Calculated properties

r2SCAN+rVV10 with HSE06 band edges predicts that a vertical ZrS2/HfNI heterostructure of monolayers has a CBO (top layer relative to the bottom layer) of -1.13 eV.